Computed values

Within r2SCAN, Sr2MnHfS5 (Cmc21, no. 36) is found to have an electric field gradient Vzz at Mn of 5.73 ×10²¹ V/m², a quadrupole asymmetry parameter for manganese of 0.65, a magnitude of the Mn quadrupole coupling constant of 45.7 MHz, a highest pure quadrupole resonance frequency of manganese of 12.8 MHz, an electric field gradient Vzz at Hf of -16.7 ×10²¹ V/m² and a quadrupole asymmetry parameter for hafnium of 0.52.
Within r2SCAN+U, EuCoTeO6 (P-31c, no. 163) is found to have an electric field gradient Vzz at O of -10.1 ×10²¹ V/m², a quadrupole asymmetry parameter for oxygen of 0.85, a magnitude of the O quadrupole coupling constant of 6.24 MHz and a highest pure quadrupole resonance frequency of oxygen of 1.69 MHz.
Ti3NbSn2N2 (P3m1, no. 156) was studied in r2SCAN, where its electric field gradient Vzz at Nb equals 1.71 ×10²¹ V/m², its quadrupole asymmetry parameter for niobium equals 0.00, its magnitude of the Nb quadrupole coupling constant equals 13.2 MHz and its highest pure quadrupole resonance frequency of niobium equals 2.20 MHz.
C10H12Cl2N2Si (C2/c, no. 15) was studied in r2SCAN+rVV10, where its electric field gradient Vzz at N equals -4.77 ×10²¹ V/m², its quadrupole asymmetry parameter for nitrogen equals 0.01, its magnitude of the N quadrupole coupling constant equals 2.36 MHz, its highest pure quadrupole resonance frequency of nitrogen equals 1.77 MHz, its electric field gradient Vzz at Si equals -12.0 ×10²¹ V/m² and its quadrupole asymmetry parameter for silicon equals 0.22.
CaBe2P2 (P-3m1, no. 164) was studied in r2SCAN, where its electric field gradient Vzz at Ca equals -0.95 ×10²¹ V/m², its quadrupole asymmetry parameter for calcium equals 0.00, its magnitude of the Ca quadrupole coupling constant equals 0.935 MHz, its highest pure quadrupole resonance frequency of calcium equals 0.200 MHz, its electric field gradient Vzz at Be equals 0.046 ×10²¹ V/m² and its quadrupole asymmetry parameter for beryllium equals 0.00.
Sr3Cu2Sn4 (C2/m) was studied in r2SCAN, where its electric field gradient Vzz at Cu equals 3.43 ×10²¹ V/m², its quadrupole asymmetry parameter for copper equals 0.19, its magnitude of the Cu quadrupole coupling constant equals 18.2 MHz and its highest pure quadrupole resonance frequency of copper equals 9.17 MHz.
Within r2SCAN+rVV10, GdRhI (P-3m1, no. 164) is found to have an electric field gradient Vzz at Gd of -6.57 ×10²¹ V/m², a quadrupole asymmetry parameter for gadolinium of 0.01, a magnitude of the Gd quadrupole coupling constant of 202 MHz, a highest pure quadrupole resonance frequency of gadolinium of 101 MHz, an electric field gradient Vzz at Rh of 1.00 ×10²¹ V/m² and a quadrupole asymmetry parameter for rhodium of 0.17.
MgMn2S4 (I41/amd, no. 141) was studied in r2SCAN, where its electric field gradient Vzz at Mg equals -0.64 ×10²¹ V/m², its quadrupole asymmetry parameter for magnesium equals 0.33, its magnitude of the Mg quadrupole coupling constant equals 3.09 MHz, its highest pure quadrupole resonance frequency of magnesium equals 0.908 MHz, its electric field gradient Vzz at Mn equals 1.35 ×10²¹ V/m² and its quadrupole asymmetry parameter for manganese equals 0.50.
Mn2Fe5SiB2 (P4/mbm, no. 127) was studied in r2SCAN, where its electric field gradient Vzz at Mn equals 3.05 ×10²¹ V/m², its quadrupole asymmetry parameter for manganese equals 0.38, its magnitude of the Mn quadrupole coupling constant equals 24.3 MHz, its highest pure quadrupole resonance frequency of manganese equals 7.11 MHz, its electric field gradient Vzz at Si equals 1.30 ×10²¹ V/m² and its quadrupole asymmetry parameter for silicon equals 0.00.
Within r2SCAN, K2PdRh2O6 (C2/m, no. 12) is found to have an electric field gradient Vzz at K of -4.25 ×10²¹ V/m², a quadrupole asymmetry parameter for potassium of 0.05, a magnitude of the K quadrupole coupling constant of 6.19 MHz, a highest pure quadrupole resonance frequency of potassium of 3.10 MHz, an electric field gradient Vzz at Rh of -1.53 ×10²¹ V/m² and a quadrupole asymmetry parameter for rhodium of 0.08.
CsRbNaP (P-3m1, no. 164) was studied in r2SCAN+rVV10, where its electric field gradient Vzz at Cs equals 0.027 ×10²¹ V/m², its quadrupole asymmetry parameter for cesium equals 0.00, its magnitude of the Cs quadrupole coupling constant equals 0.0022 MHz, its highest pure quadrupole resonance frequency of cesium equals 0.0005 MHz, its electric field gradient Vzz at Rb equals -1.37 ×10²¹ V/m² and its quadrupole asymmetry parameter for rubidium equals 0.00.
C5H8AgBrN2 (C2/m, no. 12) was studied in r2SCAN+rVV10, where its electric field gradient Vzz at Br equals 23.2 ×10²¹ V/m², its quadrupole asymmetry parameter for bromine equals 0.04, its magnitude of the Br quadrupole coupling constant equals 174 MHz and its highest pure quadrupole resonance frequency of bromine equals 86.8 MHz.
Within r2SCAN, Ta2BSb (P63/mmc, no. 194) is found to have an electric field gradient Vzz at Ta of 2.32 ×10²¹ V/m², a quadrupole asymmetry parameter for tantalum of 0.00, a magnitude of the Ta quadrupole coupling constant of 178 MHz, a highest pure quadrupole resonance frequency of tantalum of 38.1 MHz, an electric field gradient Vzz at B of 0.03 ×10²¹ V/m² and an electric field gradient Vzz at Sb of -10.9 ×10²¹ V/m².
Within r2SCAN, La(HCO2)3 (R3m, no. 160) is found to have an electric field gradient Vzz at La of -3.49 ×10²¹ V/m², a quadrupole asymmetry parameter for lanthanum of 0.00, a magnitude of the La quadrupole coupling constant of 17.4 MHz, a highest pure quadrupole resonance frequency of lanthanum of 3.73 MHz, an electric field gradient Vzz at H of 2.40 ×10²¹ V/m² and a quadrupole asymmetry parameter for hydrogen of 0.06.
Within r2SCAN+rVV10, Na2Pb(OH)6 (R-3, no. 148) is found to have an electric field gradient Vzz at Na of 0.30 ×10²¹ V/m², a quadrupole asymmetry parameter for sodium of 0.00, a magnitude of the Na quadrupole coupling constant of 0.763 MHz, a highest pure quadrupole resonance frequency of sodium of 0.382 MHz, an electric field gradient Vzz at Pb of 2.26 ×10²¹ V/m² and a quadrupole asymmetry parameter for lead of 0.00.
Within r2SCAN+rVV10, TlAc2AgS4 (Cmcm) is found to have an electric field gradient Vzz at Tl of 7.00 ×10²¹ V/m², a quadrupole asymmetry parameter for thallium of 0.11, an electric field gradient Vzz at Ag of -1.03 ×10²¹ V/m², a quadrupole asymmetry parameter for silver of 0.89, an electric field gradient Vzz at Ac of 6.18 ×10²¹ V/m² and a quadrupole asymmetry parameter for actinium of 0.63.
Cu3RuO6 (R-3, no. 148) was studied in r2SCAN+U, where its electric field gradient Vzz at Cu equals -13.1 ×10²¹ V/m², its quadrupole asymmetry parameter for copper equals 0.04, its magnitude of the Cu quadrupole coupling constant equals 69.6 MHz and its highest pure quadrupole resonance frequency of copper equals 34.8 MHz.
CaZn(AsO4)(OH) (P212121, no. 19) was studied in r2SCAN, where its electric field gradient Vzz at As equals 3.09 ×10²¹ V/m², its quadrupole asymmetry parameter for arsenic equals 0.98, its magnitude of the As quadrupole coupling constant equals 23.3 MHz and its highest pure quadrupole resonance frequency of arsenic equals 13.3 MHz.
Sm3Ni6Ga2 (Im-3m, no. 229) was studied in r2SCAN, where its electric field gradient Vzz at Ni equals -2.58 ×10²¹ V/m², its quadrupole asymmetry parameter for nickel equals 0.06, its magnitude of the Ni quadrupole coupling constant equals 10.1 MHz, its highest pure quadrupole resonance frequency of nickel equals 5.06 MHz, its electric field gradient Vzz at Ga equals 3.52 ×10²¹ V/m² and its quadrupole asymmetry parameter for gallium equals 0.00.
Within r2SCAN, KUSbO6 (Ima2, no. 46) is found to have an electric field gradient Vzz at Sb of -2.94 ×10²¹ V/m², a quadrupole asymmetry parameter for antimony of 0.44, a magnitude of the Sb quadrupole coupling constant of 38.6 MHz and a highest pure quadrupole resonance frequency of antimony of 11.2 MHz.
La2Pd6Ge (R-3m) was studied in r2SCAN, where its electric field gradient Vzz at La equals -0.74 ×10²¹ V/m², its quadrupole asymmetry parameter for lanthanum equals 0.00, its magnitude of the La quadrupole coupling constant equals 3.69 MHz, its highest pure quadrupole resonance frequency of lanthanum equals 0.790 MHz, its electric field gradient Vzz at Pd equals 10.4 ×10²¹ V/m² and its quadrupole asymmetry parameter for palladium equals 0.78.
WCrRh6 (P-6m2, no. 187) was studied in r2SCAN, where its electric field gradient Vzz at W equals -4.12 ×10²¹ V/m², its quadrupole asymmetry parameter for tungsten equals 0.00, its electric field gradient Vzz at Cr equals -0.09 ×10²¹ V/m², its quadrupole asymmetry parameter for chromium equals 0.00, its magnitude of the Cr quadrupole coupling constant equals 0.311 MHz and its highest pure quadrupole resonance frequency of chromium equals 0.155 MHz.
CsCuScF6 (Imma, no. 74) was studied in r2SCAN+U, where its electric field gradient Vzz at Cs equals 2.39 ×10²¹ V/m², its quadrupole asymmetry parameter for cesium equals 0.49, its magnitude of the Cs quadrupole coupling constant equals 0.199 MHz, its highest pure quadrupole resonance frequency of cesium equals 0.041 MHz, its electric field gradient Vzz at Cu equals 29.6 ×10²¹ V/m² and its quadrupole asymmetry parameter for copper equals 0.04.
Within r2SCAN, SnSbF6 (Fm-3m, no. 225) is found to have an electric field gradient Vzz at Sn of 0.00 ×10²¹ V/m², an electric field gradient Vzz at Sb of 0.00 ×10²¹ V/m², an electric field gradient Vzz at F of 14.2 ×10²¹ V/m² and a quadrupole asymmetry parameter for fluorine of 0.00.
Within r2SCAN+rVV10, RbPbBr3 (Cmcm, no. 63) is found to have an electric field gradient Vzz at Rb of 0.26 ×10²¹ V/m², a quadrupole asymmetry parameter for rubidium of 0.16, a magnitude of the Rb quadrupole coupling constant of 0.852 MHz, a highest pure quadrupole resonance frequency of rubidium of 0.428 MHz, an electric field gradient Vzz at Pb of 3.97 ×10²¹ V/m² and a quadrupole asymmetry parameter for lead of 0.94.
Within r2SCAN+U, Mg2Mn3O8 (C2/m) is found to have an electric field gradient Vzz at Mg of 1.14 ×10²¹ V/m², a quadrupole asymmetry parameter for magnesium of 0.86, a magnitude of the Mg quadrupole coupling constant of 5.49 MHz and a highest pure quadrupole resonance frequency of magnesium of 1.49 MHz.
Y4CO (P2/m, no. 10) was studied in r2SCAN+rVV10, where its electric field gradient Vzz at C equals -0.46 ×10²¹ V/m², its quadrupole asymmetry parameter for carbon equals 0.78, its electric field gradient Vzz at O equals -0.87 ×10²¹ V/m², its quadrupole asymmetry parameter for oxygen equals 0.91, its magnitude of the O quadrupole coupling constant equals 0.539 MHz and its highest pure quadrupole resonance frequency of oxygen equals 0.145 MHz.
RbTl(SeO4)2 (R-3, no. 148) was studied in r2SCAN, where its electric field gradient Vzz at Rb equals 4.34 ×10²¹ V/m², its quadrupole asymmetry parameter for rubidium equals 0.00, its magnitude of the Rb quadrupole coupling constant equals 14.0 MHz, its highest pure quadrupole resonance frequency of rubidium equals 7.00 MHz, its electric field gradient Vzz at Tl equals -4.77 ×10²¹ V/m² and its quadrupole asymmetry parameter for thallium equals 0.00.
Hf2NiPdCu2In2 (P-4m2, no. 115) was studied in r2SCAN, where its electric field gradient Vzz at Hf equals -1.51 ×10²¹ V/m², its quadrupole asymmetry parameter for hafnium equals 0.22, its magnitude of the Hf quadrupole coupling constant equals 123 MHz, its highest pure quadrupole resonance frequency of hafnium equals 26.2 MHz, its electric field gradient Vzz at Ni equals 0.09 ×10²¹ V/m² and its quadrupole asymmetry parameter for nickel equals 0.00.
Within r2SCAN, PuPd2GeSi (I4mm, no. 107) is found to have an electric field gradient Vzz at Pd of -0.44 ×10²¹ V/m², a quadrupole asymmetry parameter for palladium of 0.88, a magnitude of the Pd quadrupole coupling constant of 7.01 MHz, a highest pure quadrupole resonance frequency of palladium of 1.89 MHz, an electric field gradient Vzz at Ge of 4.10 ×10²¹ V/m² and a quadrupole asymmetry parameter for germanium of 0.32.
CaMgCo2Ge2 (P-3m1, no. 164) was studied in r2SCAN, where its electric field gradient Vzz at Ca equals -1.06 ×10²¹ V/m², its quadrupole asymmetry parameter for calcium equals 0.21, its magnitude of the Ca quadrupole coupling constant equals 1.04 MHz, its highest pure quadrupole resonance frequency of calcium equals 0.223 MHz, its electric field gradient Vzz at Mg equals 1.66 ×10²¹ V/m² and its quadrupole asymmetry parameter for magnesium equals 0.19.
La2Ni3IrSb4 (P-4m2, no. 115) was studied in r2SCAN, where its electric field gradient Vzz at La equals 1.77 ×10²¹ V/m², its quadrupole asymmetry parameter for lanthanum equals 0.57, its magnitude of the La quadrupole coupling constant equals 8.81 MHz and its highest pure quadrupole resonance frequency of lanthanum equals 1.82 MHz.